{"compound": "Be₆Li₂K₃F₁₇", "space_group": "R3, No. 146", "method": "r2SCAN+rVV10", "volume of the unit cell (hexagonal axes, Z = 3) [Å³]": 992.9}